Simulation summary

| formula | symmetry | system | theory | remark | result | expt. |
|---|---|---|---|---|---|---|
| Heusler Co2MnSb | - | - | WC | - | density of states within about 0.2 eV of the Fermi level 0.578 states/eV per atom; mean Fermi velocity 3.202 10⁵ m/s; spin polarisation near the Fermi level -23.31 %; largest spin moment on one atom 3.378 μB | - |
| Sc4Co | I4/m, #87 | - | r²SCAN+rVV10 | - | density of states within about 0.2 eV of the Fermi level 1.093 states/eV per atom | - |
| Nb4B2SnP | P-6m2 | - | WC | - | density of states within about 0.2 eV of the Fermi level 0.387 states/eV per atom | - |
| In2CoNiBi2 | R3m, #160 | - | vdW-DF-cx | - | density of states within about 0.2 eV of the Fermi level 0.524 states/eV per atom | - |
| SrTl3 | - | (111) slab, about 8 Å thick, with lanthanum in place of the outermost strontium | LDA+SOC | doubtful: the k-mesh, or the interpolation on it, may be too coarse | density of states within about 0.2 eV of the Fermi level 0.760 states/eV per atom | - |
| B2 MnPd | - | (001) biaxial strain, ε = +1.2% | r²SCAN | not the ground state | density of states within about 0.2 eV of the Fermi level 0.400 states/eV per atom; mean Fermi velocity 6.435 10⁵ m/s; spin polarisation near the Fermi level -34.25 %; largest spin moment on one atom 4.227 μB; orbital moment of the most magnetic element 0.000 μB; mean in-plane stress, positive in tension -1.426 GPa | unstrained MnPd (P4/mmm): ordered moment 4.4 μB (for Mn, neutron diffraction) |
| Mo2B | P-31m, #162 | fixed Mo2C cell | r²SCAN | - | density of states within about 0.2 eV of the Fermi level 0.458 states/eV per atom | - |
| Ba2CuO3 | Immm, #71 | - | LDA | - | density of states within about 0.2 eV of the Fermi level 0.117 states/eV per atom | - |
| HfZrCoNi | Amm2, #38 | (001) biaxial strain, ε = -1% | SCAN+rVV10 | - | density of states within about 0.2 eV of the Fermi level 0.767 states/eV per atom; mean Fermi velocity 2.989 10⁵ m/s | - |
| NiCuAl2 | P3m1, #156 | - | optB88-vdW | - | density of states within about 0.2 eV of the Fermi level 0.416 states/eV per atom; mean Fermi velocity 5.753 10⁵ m/s | - |
| InBi | P-6m2, #187 | [0001] axis strained by +2%, remaining dimensions unchanged | rev-vdW-DF2 | doubtful: the k-mesh, or the interpolation on it, may be too coarse | density of states within about 0.2 eV of the Fermi level 0.545 states/eV per atom | - |
| Zr2O | P4_2/mnm, #136 | - | WC | - | density of states within about 0.2 eV of the Fermi level 0.520 states/eV per atom | - |